Simulation summary

MgGeSb$_2$O$_8$ in C2/m | r2SCAN+D3(BJ)-ATM | mean electron effective mass: 0.33 electron masses
Sr$_2$HfTiO$_6$ in Fm$\bar{3}$m | DFT-r2SCAN | mean electron effective mass: 0.78 electron masses
AgZn$_2$BO$_4$ in I$\bar{4}$2m | DFT-r2SCAN | mean electron effective mass: 0.31 electron masses
Cs$_2$GeCl$_4$ in I4/mmm | r2SCAN+rVV10 | mean electron effective mass: 0.33 electron masses
Ca$_5$SSe$_4$ in Immm | DFT-PBEsol (remark: doubtful) | mean electron effective mass: 0.38 electron masses
K$_2$BiIO$_6$ in Fm$\bar{3}$m | DFT-r2SCAN | mean electron effective mass: 0.31 electron masses
KY2AuO4 in P-3m1 | r2SCAN, without spin-orbit coupling, over all directions | mean electron effective mass: 0.60 electron masses
NaH$_2$SeI in Pmma | r2SCAN+rVV10 | mean electron effective mass: 0.35 electron masses
Ba2GdSbO6 in Fm-3m | DFT-r2SCAN | mean electron effective mass: 0.38 electron masses
C28H24CoN6O8 in P-1 | r2SCAN+rVV10 | mean electron effective mass: 21.00 electron masses
C$_4$H$_{18}$Ca$_2$Cl$_4$O$_8$ in P2$_1$/c | r2SCAN+rVV10 | mean electron effective mass: 0.78 electron masses
InPCl6 in P312 | rVV10 | mean electron effective mass: 0.65 electron masses
Hf$_2$SiGeO$_8$ in I$\bar{4}$m2 | optB88-vdW | mean electron effective mass: 0.59 electron masses
MgZrPd$_2$Sb$_2$ in I$\bar{4}$2d | DFT-r2SCAN | mean electron effective mass: 0.75 electron masses
CoGe$_2$I$_6$ in C2/m | DFT-r2SCAN (remark: doubtful) | mean electron effective mass: 4.54 electron masses
CaMg$_2$I$_6$ in C2/m | r2SCAN+rVV10 | mean electron effective mass: 1.10 electron masses
MgGeSe2 in P63mc | r2SCAN+rVV10 | mean electron effective mass: 0.35 electron masses
KHICl in Pm | r2SCAN+rVV10 | mean electron effective mass: 0.44 electron masses
Li$_4$TiSnN$_4$ in C2/m | DFT-PBEsol | mean electron effective mass: 1.15 electron masses
Ta$_2$NbO$_7$F in Cmmm | DFT-r2SCAN | mean electron effective mass: 0.52 electron masses
Na5AuSe12 in P21 | r2SCAN+rVV10 | mean electron effective mass: 2.30 electron masses
C$_4$H$_{14}$O$_6$P$_2$Sn in P2$_1$/c | r2SCAN+rVV10 | mean electron effective mass: 1.80 electron masses
CuAlSnSe4 in Imma | DFT-HSE06 | mean electron effective mass: 0.15 electron masses
Ca$_4$GeN$_4$ in P$\bar{1}$ | DFT-r2SCAN | mean electron effective mass: 0.38 electron masses
NaBi$_2$OsO$_6$ in R3 | DFT-r2SCAN | mean electron effective mass: 4.10 electron masses
Ga$_4$TeSe$_3$ in Cm | GLLB-SC | mean electron effective mass: 0.18 electron masses
RbBaPuO$_4$ in I4mm | DFT-r2SCAN | mean electron effective mass: 9.00 electron masses
In$_7$P$_2$As$_2$Sb$_3$ in I$\bar{4}$m2 | DFT-HSE06 (remark: doubtful: the gap is so narrow that the bands may be inverted) | mean electron effective mass: 0.02 electron masses
BiAlO$_3$ in R$\bar{3}$c | DFT-r2SCAN | mean electron effective mass: 0.45 electron masses
C$_{18}$H$_{14}$N$_2$O$_2$Te$_2$ in P2$_1$/c | r2SCAN+D3(BJ) | mean electron effective mass: 3.89 electron masses
C$_8$H$_{15}$Cl$_3$HgN$_2$ in Cc | r2SCAN+rVV10 | mean electron effective mass: 2.70 electron masses
Cs2UBr6 in Fm-3m | r2SCAN+U | mean electron effective mass: 9.30 electron masses